Task: estimate the r2SCAN+U result for Ba2Cu2RhO6 in No. 12.
Answer: cell volume 312.4 Å³ and number of formula units Z 2

Q: What does HSE06 hybrid DFT give for AgFe3Se5 in No. 1?
A: The cell volume is 224.6 Å³ and the number of atoms in the cell is 9.

Task: estimate the TPSS result for α-germanium telluride in No. 160.
Answer: unit cell volume (hexagonal axes, Z = 3) 159.2 Å³

Task: estimate the DFT (PBEsol) result for SnPb5SeTe5 in No. 6.
Answer: unit cell volume 386.1 Å³ and number of atoms in the cell 12